Calculated properties

## KCrH₃ [No. 221]
r2SCAN meta-GGA results
unit cell volume (5 atoms): 58.72 Å³
volume per atom: 11.74 Å³